First-principles data

r2SCAN+rVV10 run on Ba2TeF2 [I4/mmm], evaluated at temperature T = 600 K finished: percentage ratio of third-order to harmonic forces under classical thermal sampling = 30, four-phonon scattering as a percentage of all scattering of heat-carrying phonons = 20, off-diagonal contribution to lattice thermal conductivity in percent = 6
DFT (r2SCAN) run on cadmium tetraphosphide [P21/c], evaluated at temperature T = 300 K finished: percentage ratio of third-order to harmonic forces under classical thermal sampling = 17, four-phonon scattering as a percentage of all scattering of heat-carrying phonons = 24, off-diagonal contribution to lattice thermal conductivity in percent = 11
DFT (r2SCAN) run on calcium thiocyanate [C2/c], evaluated at temperature T = 300 K finished: percentage ratio of third-order to harmonic forces under classical thermal sampling = 17
DFT (r2SCAN) run on spinel magnesium scandium selenide, evaluated at temperature T = 600 K finished: percentage ratio of third-order to harmonic forces under classical thermal sampling = 27, four-phonon scattering as a percentage of all scattering of heat-carrying phonons = 16, off-diagonal contribution to lattice thermal conductivity in percent = 9